{"formula": "Hf6Rh7As3Te4", "sg": "R3", "case": "(02-21) facet", "xc": "r²SCAN", "remark": "may be polar", "E_surf [J m-2]": 1.46}
{"formula": "SrLaMnSbO6", "sg": "Pc", "case": "(010) facet", "xc": "r²SCAN", "E_surf [J m-2]": 0.88}
{"formula": "MnAs", "sg": "P63/mmc", "case": "(10-13) facet", "xc": "r²SCAN", "E_surf [J m-2]": 0.90}
{"formula": "MgFe(CO3)2", "sg": "P-1", "case": "(1-11) facet, outermost layer 2 O, subsurface MgFeC2O2", "xc": "r²SCAN+U", "E_surf [J m-2]": 0.58}
{"formula": "zinc-blende ZnSe", "case": "(110) facet", "measured": "surface energy 0.6 J/m² ((110) face, fracture energy, fracture experiments)", "xc": "r²SCAN+rVV10", "E_surf [J m-2]": 0.56}
{"formula": "W2B", "sg": "I4/mcm", "case": "(101) facet", "xc": "PBEsol", "E_surf [J m-2]": 3.67}
{"formula": "YMoO3", "sg": "Pnma", "case": "(100) facet", "xc": "r²SCAN", "E_surf [J m-2]": 1.59}
{"formula": "RuCu2Al3", "sg": "P4/mmm", "case": "(110) facet, d_slab = 12.8 Å", "xc": "r²SCAN+rVV10", "E_surf [J m-2]": 1.83}
{"formula": "Y5Al4", "sg": "C2/m", "case": "(001) facet, outermost layer half a plane of Y, subsurface Al", "xc": "r²SCAN", "E_surf [J m-2]": 1.22}
{"formula": "Cr3Ir", "sg": "Pm-3n", "case": "(110) facet, outermost layer half a plane of Cr, subsurface Cr and Ir", "xc": "r²SCAN", "E_surf [J m-2]": 2.44}
{"formula": "Hf2ZnN", "sg": "Cmcm", "case": "(010) facet", "xc": "r²SCAN+rVV10", "E_surf [J m-2]": 1.91}
{"formula": "Ta8Nb", "sg": "I4/mmm", "case": "(110) facet, d_slab = 20.9 Å", "xc": "r²SCAN", "E_surf [J m-2]": 2.59}